Calculated properties

| Crystal | Space group | Case | Theory | Remark | Result |
|---|---|---|---|---|---|
| Fm-3m Ag(100) on R-3m TlErS2(0001), fit 2 | - | - | r2SCAN+rVV10 with HSE06 band edges | this method failed a lab check: a barrier's change between two metals on one substrate; 4f levels left out | barrier height Φ<sub>Bn</sub> 1.12 eV; barrier height Φ<sub>Bp</sub> 0.696 eV |
| HfNZr<sub>2</sub> | Immm | - | r2SCAN | - | ε″ (interband, 0.5 eV) 22; ε″ (interband, 0.75 eV) 23; ε″ (interband, 1 eV) 30; ε″ (interband, 1.25 eV) 31; ε″ (interband, 1.5 eV) 25; ε″ (interband, 2 eV) 21 |
| Ge<sub>2</sub>LuY | Pmma | m/n superlattice, m = 1, n = 1 | optB88-vdW | doubtful: the cell isn't fully relaxed | E<sub>form</sub> -0.81 eV atom⁻¹ |
| Cu<sub>2</sub>O<sub>4</sub>Sb<sub>2</sub>Se<sub>2</sub>Y | I4/mmm | - | r2SCAN+rVV10 | metallic, and in good metals electrons carry most of the heat | B/G 1.65; longitudinal speed of sound 4.64 km s⁻¹; transverse wave speed c<sub>T</sub> 2.68 km s⁻¹; mean sound velocity v<sub>m</sub> 2.98 km s⁻¹; T<sub>Debye</sub> 354 K; κ<sub>L</sub>,min 0.89 W/mK |